Computed values

| Compound | Symmetry | Method | Remark | Result |
|---|---|---|---|---|
| hcp Sn | P63/mmc | CHGNet 0.3.0 (machine-learned potential) | doubtful: it relaxed to a cell whose proportions differ from the given one's by over 8% | conventional cell volume (2 atoms) 56.75 Å³ |
| Hf2As3 | P4/nmm | r2SCAN+rVV10 | - | unit cell volume 195.2 Å³; number of atoms in the cell 10 |
| Mo₃Ir₂NiSi₃ | P3m1 | BEEF-vdW | - | volume of the conventional unit cell 146.3 Å³; number of atoms in the cell 9; volume per atom 16.25 Å³ |
| CdBeS2 | Pna21 | r2SCAN+rVV10 | - | unit cell volume 302.7 Å³; number of atoms in the cell 16; volume per atom 18.92 Å³ |